At the r²SCAN level, SiTaW (space group Pnma) shows an absorption of a small sphere in water (400 to 700 nm) of 12 μm²/μm³ and an absorption of a small sphere in water (700 to 1350 nm) of 5.3 μm²/μm³.
According to r²SCAN, Pt$_{4}$RhY (space group Cmmm) has an absorption of a small sphere in water (400 to 700 nm) of 14 μm²/μm³ and an absorption of a small sphere in water (700 to 1350 nm) of 3.4 μm²/μm³.
According to r²SCAN, Ga$_{4}$LaSr (space group Immm) has an absorption of a small sphere in water (400 to 700 nm) of 16 μm²/μm³ and an absorption of a small sphere in water (700 to 1350 nm) of 6.0 μm²/μm³.
At the r²SCAN level, Ge$_{4}$Ho$_{3}$Pd$_{4}$ (space group Immm) shows an absorption of a small sphere in water (400 to 700 nm) of 13 μm²/μm³ and an absorption of a small sphere in water (700 to 1350 nm) of 6.0 μm²/μm³.
At the r²SCAN level, GeInZr$_{4}$ (space group P4/mcc) shows an absorption of a small sphere in water (400 to 700 nm) of 18 μm²/μm³ and an absorption of a small sphere in water (700 to 1350 nm) of 5.6 μm²/μm³.
At the r²SCAN level, La2Ni4GaSi (space group P-3m1) shows an absorption of a small sphere in water (400 to 700 nm) of 20 μm²/μm³ and an absorption of a small sphere in water (700 to 1350 nm) of 6.4 μm²/μm³.
At the r²SCAN level, GdAu2Si2 (space group I4/mmm) shows an absorption of a small sphere in water (400 to 700 nm) of 14 μm²/μm³ and an absorption of a small sphere in water (700 to 1350 nm) of 6.0 μm²/μm³.
According to r²SCAN, Ca$_{3}$Ge$_{4}$Pd$_{7}$ (space group C2/m) has an absorption of a small sphere in water (400 to 700 nm) of 22 μm²/μm³ and an absorption of a small sphere in water (700 to 1350 nm) of 5.6 μm²/μm³.
According to r2SCAN+rVV10, Au$_{5}$Sb$_{4}$ (space group I4/m) has an absorption of a small sphere in water (400 to 700 nm) of 13 μm²/μm³ and an absorption of a small sphere in water (700 to 1350 nm) of 2.9 μm²/μm³.
According to r²SCAN, HfCo4Sn (space group F-43m) has an absorption of a small sphere in water (400 to 700 nm) of 11 μm²/μm³ and an absorption of a small sphere in water (700 to 1350 nm) of 3.1 μm²/μm³.
According to r²SCAN, AuSnSe2 (space group R-3m) has an absorption of a small sphere in water (400 to 700 nm) of 9.6 μm²/μm³ and an absorption of a small sphere in water (700 to 1350 nm) of 5.9 μm²/μm³.
According to r2SCAN+U+rVV10, I$_{6}$MnRb$_{2}$ (space group Fm-3m) has an absorption of a small sphere in water (400 to 700 nm) of 5.5 μm²/μm³ and an absorption of a small sphere in water (700 to 1350 nm) of 21 μm²/μm³.
According to r²SCAN, Au$_{2}$Sr$_{2}$Zn (space group C2/m) has an absorption of a small sphere in water (400 to 700 nm) of 30 μm²/μm³ and an absorption of a small sphere in water (700 to 1350 nm) of 6.0 μm²/μm³.
At the r²SCAN level, Zr3RhIrIn3 (space group P-6) shows an absorption of a small sphere in water (400 to 700 nm) of 13 μm²/μm³ and an absorption of a small sphere in water (700 to 1350 nm) of 4.2 μm²/μm³.
At the r2SCAN+rVV10 level, AuBa$_{4}$Bi$_{2}$ (space group R-3m) shows an absorption of a small sphere in water (400 to 700 nm) of 12 μm²/μm³ and an absorption of a small sphere in water (700 to 1350 nm) of 4.7 μm²/μm³.
At the r²SCAN level, CaMgZn (space group Pnma) shows an absorption of a small sphere in water (400 to 700 nm) of 25 μm²/μm³ and an absorption of a small sphere in water (700 to 1350 nm) of 3.2 μm²/μm³.
According to r²SCAN, GeNiTa$_{4}$ (space group I422) has an absorption of a small sphere in water (400 to 700 nm) of 12 μm²/μm³ and an absorption of a small sphere in water (700 to 1350 nm) of 4.8 μm²/μm³.
At the r2SCAN+rVV10 level, Bi$_{2}$Cu$_{2}$O$_{4}$SrTe$_{2}$ (space group I4/mmm) shows an absorption of a small sphere in water (400 to 700 nm) of 4.4 μm²/μm³ and an absorption of a small sphere in water (700 to 1350 nm) of 21 μm²/μm³.
At the r²SCAN level, Ge$_{4}$Ni$_{4}$Sc$_{3}$ (space group Immm) shows an absorption of a small sphere in water (400 to 700 nm) of 14 μm²/μm³ and an absorption of a small sphere in water (700 to 1350 nm) of 4.4 μm²/μm³.
According to r²SCAN, As$_{3}$Pd$_{5}$Sr (space group Cmcm) has an absorption of a small sphere in water (400 to 700 nm) of 23 μm²/μm³ and an absorption of a small sphere in water (700 to 1350 nm) of 5.8 μm²/μm³.
According to r²SCAN, GaNbV$_{2}$ (space group P4/mmm) has an absorption of a small sphere in water (400 to 700 nm) of 9.3 μm²/μm³ and an absorption of a small sphere in water (700 to 1350 nm) of 3.2 μm²/μm³.